DFT results

ZnBeS₂ (Cm, monoclinic) by r²SCAN => bulk over shear modulus 1.77, longitudinal sound speed 6.69 km/s, transverse sound speed 3.80 km/s, mean sound speed 4.22 km/s, Debye temperature 491 K, minimum lattice thermal conductivity 1.2 W/(m K)
Ba₂Zn₃Si (Fmmm, orthorhombic) by r²SCAN (remark: metallic, and in good metals electrons carry most of the heat) => bulk over shear modulus 1.75, longitudinal sound speed 3.66 km/s, transverse sound speed 2.08 km/s, mean sound speed 2.31 km/s, Debye temperature 228 K, minimum lattice thermal conductivity 0.48 W/(m K)
TaNb₃Mn₄ (P4/mmm, tetragonal) by r²SCAN (remark: metallic, and in good metals electrons carry most of the heat) => bulk over shear modulus 2.13, longitudinal sound speed 6.24 km/s, transverse sound speed 3.35 km/s, mean sound speed 3.74 km/s, Debye temperature 460 K, minimum lattice thermal conductivity 1.2 W/(m K)
pyrochroite Mn(OH)₂ by r2SCAN+U+rVV10 => bulk over shear modulus 1.76, longitudinal sound speed 5.48 km/s, transverse sound speed 3.12 km/s, mean sound speed 3.46 km/s, Debye temperature 500 K, minimum lattice thermal conductivity 1.5 W/(m K)
K2HgSnSe4 (I-42m) by r2SCAN+rVV10 => bulk over shear modulus 1.71, longitudinal sound speed 2.95 km/s, transverse sound speed 1.69 km/s, mean sound speed 1.88 km/s, Debye temperature 184 K, minimum lattice thermal conductivity 0.38 W/(m K)
Zn₂InAsO₆ (C2/c, monoclinic) by r²SCAN => bulk over shear modulus 2.75, longitudinal sound speed 6.25 km/s, transverse sound speed 3.09 km/s, mean sound speed 3.47 km/s, Debye temperature 460 K, minimum lattice thermal conductivity 1.4 W/(m K)
Rb₃NiO₂ (P4₂/mnm, tetragonal) by r2SCAN+rVV10 => bulk over shear modulus 2.59, longitudinal sound speed 3.48 km/s, transverse sound speed 1.76 km/s, mean sound speed 1.97 km/s, Debye temperature 205 K, minimum lattice thermal conductivity 0.48 W/(m K)
Cr₂SnTeO₈ (Cmmm, orthorhombic) by r2SCAN+U => bulk over shear modulus 1.91, longitudinal sound speed 7.75 km/s, transverse sound speed 4.31 km/s, mean sound speed 4.80 km/s, Debye temperature 645 K, minimum lattice thermal conductivity 1.9 W/(m K)